{"formula": "V3RuRh2", "sg": "No. 65", "xc": "DFT (r2SCAN)", "plasma frequency [eV]": 3.64, "r.m.s. Fermi speed [×10⁵ m/s]": 2.81, "resistivity–mean free path product (ρλ) [×10⁻¹⁶ Ω m²]": 11.9, "lowest Drude plasma frequency [eV]": 3.09, "maximum Drude plasma frequency [eV]": 4.40, "resistivity × MFP along the best axis [×10⁻¹⁶ Ω m²]": 7.99}
{"formula": "TaCrB2", "sg": "Amm2", "xc": "DFT (r2SCAN)", "plasma frequency [eV]": 4.89, "r.m.s. Fermi speed [×10⁵ m/s]": 4.08, "resistivity–mean free path product (ρλ) [×10⁻¹⁶ Ω m²]": 9.29, "lowest Drude plasma frequency [eV]": 4.27, "maximum Drude plasma frequency [eV]": 5.34, "resistivity × MFP along the best axis [×10⁻¹⁶ Ω m²]": 7.71}
{"formula": "Sr2Pd4Al3", "sg": "No. 64", "xc": "DFT (r2SCAN)", "plasma frequency [eV]": 3.47, "r.m.s. Fermi speed [×10⁵ m/s]": 4.65, "resistivity–mean free path product (ρλ) [×10⁻¹⁶ Ω m²]": 20.5, "lowest Drude plasma frequency [eV]": 3.00, "maximum Drude plasma frequency [eV]": 3.89, "resistivity × MFP along the best axis [×10⁻¹⁶ Ω m²]": 16.4}
{"formula": "Tl2IrBr2Cl4", "sg": "C2/m", "xc": "r²SCAN+rVV10", "plasma frequency [eV]": 1.44, "r.m.s. Fermi speed [×10⁵ m/s]": 1.84, "resistivity–mean free path product (ρλ) [×10⁻¹⁶ Ω m²]": 45.7, "lowest Drude plasma frequency [eV]": 1.39, "maximum Drude plasma frequency [eV]": 1.49, "resistivity × MFP along the best axis [×10⁻¹⁶ Ω m²]": 44.5}
{"formula": "Mg2MnPd6", "sg": "No. 136", "xc": "DFT (r2SCAN)", "plasma frequency [eV]": 4.79, "r.m.s. Fermi speed [×10⁵ m/s]": 6.17, "resistivity–mean free path product (ρλ) [×10⁻¹⁶ Ω m²]": 14.5, "lowest Drude plasma frequency [eV]": 3.94, "maximum Drude plasma frequency [eV]": 5.16, "resistivity × MFP along the best axis [×10⁻¹⁶ Ω m²]": 13.1}
{"formula": "YAg3Ti4O12", "sg": "Im-3", "xc": "DFT (r2SCAN)", "plasma frequency [eV]": 1.53, "r.m.s. Fermi speed [×10⁵ m/s]": 2.03, "resistivity–mean free path product (ρλ) [×10⁻¹⁶ Ω m²]": 43.0, "spin polarization P of the electric current [%]": -100}
{"formula": "Y3Ni2Ga7", "sg": "No. 65", "xc": "DFT (r2SCAN)", "plasma frequency [eV]": 4.19, "r.m.s. Fermi speed [×10⁵ m/s]": 5.27, "resistivity–mean free path product (ρλ) [×10⁻¹⁶ Ω m²]": 15.8, "lowest Drude plasma frequency [eV]": 2.54, "maximum Drude plasma frequency [eV]": 4.82, "resistivity × MFP along the best axis [×10⁻¹⁶ Ω m²]": 12.1}
{"formula": "La4Y3ScS8", "sg": "No. 166", "xc": "DFT (r2SCAN)", "plasma frequency [eV]": 5.05, "r.m.s. Fermi speed [×10⁵ m/s]": 6.90, "resistivity–mean free path product (ρλ) [×10⁻¹⁶ Ω m²]": 14.0, "lowest Drude plasma frequency [eV]": 4.97, "maximum Drude plasma frequency [eV]": 5.20, "resistivity × MFP along the best axis [×10⁻¹⁶ Ω m²]": 13.1}
{"formula": "CaYGa", "sg": "Pnma", "xc": "DFT (r2SCAN)", "plasma frequency [eV]": 0.89, "r.m.s. Fermi speed [×10⁵ m/s]": 3.26, "resistivity–mean free path product (ρλ) [×10⁻¹⁶ Ω m²]": 211, "lowest Drude plasma frequency [eV]": 0.74, "maximum Drude plasma frequency [eV]": 1.03, "resistivity × MFP along the best axis [×10⁻¹⁶ Ω m²]": 166}
{"formula": "Pd2PtTe4", "sg": "No. 12", "xc": "DFT (r2SCAN)", "plasma frequency [eV]": 4.09, "r.m.s. Fermi speed [×10⁵ m/s]": 5.69, "resistivity–mean free path product (ρλ) [×10⁻¹⁶ Ω m²]": 17.8, "lowest Drude plasma frequency [eV]": 3.64, "maximum Drude plasma frequency [eV]": 4.81, "resistivity × MFP along the best axis [×10⁻¹⁶ Ω m²]": 13.6}
{"formula": "Ti2TaMn2", "sg": "No. 63", "xc": "DFT (r2SCAN)", "plasma frequency [eV]": 3.94, "r.m.s. Fermi speed [×10⁵ m/s]": 4.07, "resistivity–mean free path product (ρλ) [×10⁻¹⁶ Ω m²]": 13.8, "lowest Drude plasma frequency [eV]": 2.73, "maximum Drude plasma frequency [eV]": 4.63, "resistivity × MFP along the best axis [×10⁻¹⁶ Ω m²]": 9.32}
{"formula": "CaMg3Pd", "sg": "No. 65", "xc": "DFT (r2SCAN)", "plasma frequency [eV]": 5.32, "r.m.s. Fermi speed [×10⁵ m/s]": 6.87, "resistivity–mean free path product (ρλ) [×10⁻¹⁶ Ω m²]": 12.9, "lowest Drude plasma frequency [eV]": 4.82, "maximum Drude plasma frequency [eV]": 5.59, "resistivity × MFP along the best axis [×10⁻¹⁶ Ω m²]": 11.6}
{"formula": "SrLa2Pt", "sg": "No. 166", "xc": "DFT (r2SCAN)", "plasma frequency [eV]": 2.38, "r.m.s. Fermi speed [×10⁵ m/s]": 2.82, "resistivity–mean free path product (ρλ) [×10⁻¹⁶ Ω m²]": 26.6, "lowest Drude plasma frequency [eV]": 2.31, "maximum Drude plasma frequency [eV]": 2.52, "resistivity × MFP along the best axis [×10⁻¹⁶ Ω m²]": 23.6}
{"formula": "Ca2Au4Al5", "sg": "No. 69", "xc": "DFT (r2SCAN)", "plasma frequency [eV]": 4.04, "r.m.s. Fermi speed [×10⁵ m/s]": 6.93, "resistivity–mean free path product (ρλ) [×10⁻¹⁶ Ω m²]": 22.2, "lowest Drude plasma frequency [eV]": 3.14, "maximum Drude plasma frequency [eV]": 4.57, "resistivity × MFP along the best axis [×10⁻¹⁶ Ω m²]": 17.7}
{"formula": "BiSb5", "sg": "No. 9", "xc": "r²SCAN+rVV10", "plasma frequency [eV]": 1.46, "r.m.s. Fermi speed [×10⁵ m/s]": 6.55, "resistivity–mean free path product (ρλ) [×10⁻¹⁶ Ω m²]": 158, "lowest Drude plasma frequency [eV]": 1.40, "maximum Drude plasma frequency [eV]": 1.54, "resistivity × MFP along the best axis [×10⁻¹⁶ Ω m²]": 137}
{"formula": "BaSr3Al8", "sg": "No. 160", "xc": "DFT (r2SCAN)", "plasma frequency [eV]": 4.75, "r.m.s. Fermi speed [×10⁵ m/s]": 6.63, "resistivity–mean free path product (ρλ) [×10⁻¹⁶ Ω m²]": 14.9, "lowest Drude plasma frequency [eV]": 4.49, "maximum Drude plasma frequency [eV]": 4.88, "resistivity × MFP along the best axis [×10⁻¹⁶ Ω m²]": 14.2}
{"formula": "IrPd2Ga8", "sg": "No. 12", "xc": "DFT (r2SCAN)", "plasma frequency [eV]": 4.86, "r.m.s. Fermi speed [×10⁵ m/s]": 6.90, "resistivity–mean free path product (ρλ) [×10⁻¹⁶ Ω m²]": 15.9, "lowest Drude plasma frequency [eV]": 3.98, "maximum Drude plasma frequency [eV]": 5.81, "resistivity × MFP along the best axis [×10⁻¹⁶ Ω m²]": 12.5}
{"formula": "Y4MgRu2Ag", "sg": "No. 166", "xc": "DFT (r2SCAN)", "plasma frequency [eV]": 4.23, "r.m.s. Fermi speed [×10⁵ m/s]": 4.82, "resistivity–mean free path product (ρλ) [×10⁻¹⁶ Ω m²]": 13.9, "lowest Drude plasma frequency [eV]": 4.07, "maximum Drude plasma frequency [eV]": 4.31, "resistivity × MFP along the best axis [×10⁻¹⁶ Ω m²]": 13.3}
{"formula": "Cs2Rb4Au2O", "sg": "No. 139", "xc": "DFT (r2SCAN)", "plasma frequency [eV]": 2.16, "r.m.s. Fermi speed [×10⁵ m/s]": 3.30, "resistivity–mean free path product (ρλ) [×10⁻¹⁶ Ω m²]": 37.4, "lowest Drude plasma frequency [eV]": 2.08, "maximum Drude plasma frequency [eV]": 2.20, "resistivity × MFP along the best axis [×10⁻¹⁶ Ω m²]": 35.7}
{"formula": "Zn17In2", "sg": "R-3m", "xc": "DFT (r2SCAN)", "plasma frequency [eV]": 6.97, "r.m.s. Fermi speed [×10⁵ m/s]": 10.3, "resistivity–mean free path product (ρλ) [×10⁻¹⁶ Ω m²]": 11.0, "lowest Drude plasma frequency [eV]": 6.42, "maximum Drude plasma frequency [eV]": 7.23, "resistivity × MFP along the best axis [×10⁻¹⁶ Ω m²]": 10.4}
{"formula": "Ba3InO", "sg": "Pm-3m", "xc": "r²SCAN+rVV10", "plasma frequency [eV]": 2.82, "r.m.s. Fermi speed [×10⁵ m/s]": 3.87, "resistivity–mean free path product (ρλ) [×10⁻¹⁶ Ω m²]": 25.6, "spin polarization P of the electric current [%]": -51}
{"formula": "Fe4RhAl5", "sg": "Pmmm", "xc": "DFT (r2SCAN)", "plasma frequency [eV]": 2.24, "r.m.s. Fermi speed [×10⁵ m/s]": 2.85, "resistivity–mean free path product (ρλ) [×10⁻¹⁶ Ω m²]": 31.9, "lowest Drude plasma frequency [eV]": 1.88, "maximum Drude plasma frequency [eV]": 2.83, "resistivity × MFP along the best axis [×10⁻¹⁶ Ω m²]": 21.5}
{"formula": "Sc2Mg3Fe2", "sg": "No. 65", "xc": "DFT (r2SCAN)", "plasma frequency [eV]": 3.56, "r.m.s. Fermi speed [×10⁵ m/s]": 4.89, "resistivity–mean free path product (ρλ) [×10⁻¹⁶ Ω m²]": 21.4, "lowest Drude plasma frequency [eV]": 1.17, "maximum Drude plasma frequency [eV]": 4.48, "resistivity × MFP along the best axis [×10⁻¹⁶ Ω m²]": 14.0}
{"formula": "LaTaIr", "sg": "P4/nmm", "xc": "DFT (r2SCAN)", "plasma frequency [eV]": 4.17, "r.m.s. Fermi speed [×10⁵ m/s]": 4.68, "resistivity–mean free path product (ρλ) [×10⁻¹⁶ Ω m²]": 13.9, "lowest Drude plasma frequency [eV]": 3.85, "maximum Drude plasma frequency [eV]": 4.32, "resistivity × MFP along the best axis [×10⁻¹⁶ Ω m²]": 13.2}
{"formula": "La3Rh4Zn7", "sg": "C2/m", "xc": "DFT (r2SCAN)", "plasma frequency [eV]": 3.37, "r.m.s. Fermi speed [×10⁵ m/s]": 4.23, "resistivity–mean free path product (ρλ) [×10⁻¹⁶ Ω m²]": 19.5, "lowest Drude plasma frequency [eV]": 2.17, "maximum Drude plasma frequency [eV]": 3.86, "resistivity × MFP along the best axis [×10⁻¹⁶ Ω m²]": 15.0}
{"formula": "La6IrP2Se3", "sg": "No. 12", "xc": "r²SCAN+rVV10", "plasma frequency [eV]": 2.05, "r.m.s. Fermi speed [×10⁵ m/s]": 3.12, "resistivity–mean free path product (ρλ) [×10⁻¹⁶ Ω m²]": 40.2, "lowest Drude plasma frequency [eV]": 1.39, "maximum Drude plasma frequency [eV]": 2.38, "resistivity × MFP along the best axis [×10⁻¹⁶ Ω m²]": 28.7}
{"formula": "Zr3Ti2Sn3", "sg": "No. 193", "xc": "DFT (r2SCAN)", "plasma frequency [eV]": 2.26, "r.m.s. Fermi speed [×10⁵ m/s]": 2.80, "resistivity–mean free path product (ρλ) [×10⁻¹⁶ Ω m²]": 28.5, "lowest Drude plasma frequency [eV]": 1.97, "maximum Drude plasma frequency [eV]": 2.74, "resistivity × MFP along the best axis [×10⁻¹⁶ Ω m²]": 19.7}
{"formula": "Ba2Pt5Au12", "sg": "No. 166", "xc": "DFT (r2SCAN)", "plasma frequency [eV]": 3.44, "r.m.s. Fermi speed [×10⁵ m/s]": 4.52, "resistivity–mean free path product (ρλ) [×10⁻¹⁶ Ω m²]": 20.7, "lowest Drude plasma frequency [eV]": 3.22, "maximum Drude plasma frequency [eV]": 3.86, "resistivity × MFP along the best axis [×10⁻¹⁶ Ω m²]": 18.0}
{"formula": "Li2Lu3Ge3", "sg": "No. 63", "xc": "DFT (r2SCAN)", "plasma frequency [eV]": 1.89, "r.m.s. Fermi speed [×10⁵ m/s]": 3.35, "resistivity–mean free path product (ρλ) [×10⁻¹⁶ Ω m²]": 48.9, "lowest Drude plasma frequency [eV]": 1.33, "maximum Drude plasma frequency [eV]": 2.22, "resistivity × MFP along the best axis [×10⁻¹⁶ Ω m²]": 36.0}
{"formula": "CoAuSb6", "sg": "C2/m", "xc": "r²SCAN+rVV10", "plasma frequency [eV]": 3.17, "r.m.s. Fermi speed [×10⁵ m/s]": 4.30, "resistivity–mean free path product (ρλ) [×10⁻¹⁶ Ω m²]": 23.1, "lowest Drude plasma frequency [eV]": 2.98, "maximum Drude plasma frequency [eV]": 3.39, "resistivity × MFP along the best axis [×10⁻¹⁶ Ω m²]": 20.3}
{"formula": "U4Al7Si5", "sg": "No. 139", "xc": "DFT (r2SCAN)", "plasma frequency [eV]": 2.25, "r.m.s. Fermi speed [×10⁵ m/s]": 2.40, "resistivity–mean free path product (ρλ) [×10⁻¹⁶ Ω m²]": 26.1, "lowest Drude plasma frequency [eV]": 2.21, "maximum Drude plasma frequency [eV]": 2.27, "resistivity × MFP along the best axis [×10⁻¹⁶ Ω m²]": 25.4}
{"formula": "Y2WC2", "sg": "No. 136", "xc": "DFT (r2SCAN)", "plasma frequency [eV]": 2.33, "r.m.s. Fermi speed [×10⁵ m/s]": 3.00, "resistivity–mean free path product (ρλ) [×10⁻¹⁶ Ω m²]": 28.6, "lowest Drude plasma frequency [eV]": 2.01, "maximum Drude plasma frequency [eV]": 2.47, "resistivity × MFP along the best axis [×10⁻¹⁶ Ω m²]": 26.1}